DFT results

CoGaZr (10-10) (#189) (7.9-Å-thick slab) was studied in PBEsol+DMFT, where its coefficient of the T-linear term in the electronic heat capacity equals 10.407 mJ/(mol K²).